monoclinic V2TaCrNb2C6 (C2); PBEsol+DMFT (remark: not the ground state); electronic heat capacity coefficient γ 24.79 mJ/(mol K²)
tetragonal Mn3FeAl4 (P4/mmm); r2SCAN; energy above hull 14 meV/atom; cohesive energy 3.88 eV/atom; states at Fermi level 0.49 per eV per atom; unenhanced Sommerfeld coefficient 9.12 mJ/(mol K²); density 5.01 g/cm³
cubic Na6Au2O (Fm-3m); r2SCAN; energy above hull 64 meV/atom; cohesive energy 2.37 eV/atom; states at Fermi level 0.24 per eV per atom; unenhanced Sommerfeld coefficient 5.13 mJ/(mol K²); density 4.53 g/cm³; formation energy with spin-orbit coupling -0.557 eV/atom
rhombohedral Mn3NiSi4 (R3), double counting: fixed, bands: pbesol, kelvin: 600; PBEsol+DMFT at 600 K with a fixed double counting; magnetic ions' share of the states at the poorer edge of the gap by DMFT, taken as 0 if there is no gap or a wide band sets it 0.00 %; electronic heat capacity coefficient by DMFT 31.2 mJ/(mol K²)